Computed values

| formula | space group | method | remark | result |
|---|---|---|---|---|
| triclinic Sc<sub>2</sub>VO<sub>5</sub> | P1 | r2SCAN+U | - | rms displacement of Sc along the a axis at 298 K 0.073 Å; root mean square displacement (RMSD) of Sc along the crystallographic b axis at 298 K 0.072 Å; Sc c-axis RMS displacement at 298 K 0.068 Å; rms displacement of V along the a axis at 298 K 0.061 Å; root mean square displacement (RMSD) of V along the crystallographic b axis at 298 K 0.064 Å; V c-axis RMS displacement at 298 K 0.060 Å |
| tetragonal TiFe<sub>4</sub>Si<sub>3</sub> | P4/mmm | r2SCAN with spin–orbit coupling | The undoped crystal's own electrons and holes change the coefficient by 10 μV/K or more up to 10¹⁹ per cm³ at 300 K, up to 10²⁰ at 600 K and up to 10²⁰ at 900 K, and the second set's often at heavier doping and lower temperature too. Those values hang on the gap, and on giving electrons and holes the same relaxation time. HSE06 gives these bands a gap of 1.10 eV | undoped Seebeck coefficient at 300 K in the density-of-states scattering model 199 uV/K; undoped Seebeck coefficient at 600 K in the density-of-states scattering model 132 uV/K; undoped Seebeck coefficient at 900 K in the density-of-states scattering model 116 uV/K |
| tetragonal CaSc<sub>2</sub>AlO | P4/mmm | r2SCAN meta-GGA | - | unscreened intraband plasma energy 2.89 eV; minimum principal-axis bare plasma energy ħω_p,min 2.62 eV; lowest plasmon frequency 0.64 eV; photon-energy span of the clear window above the plasmon 0.09 eV; α<sub>s</sub> (opaque sample) 49 %; visible light transmittance of a 10 nm film 24 % |
| rhombohedral HfZrGe<sub>2</sub> | R-3m | r2SCAN meta-GGA | - | germanium 4p occupation number per atom 3.0; centre of gravity of the occupied Ge 4p states with respect to the Fermi energy -2.66 eV |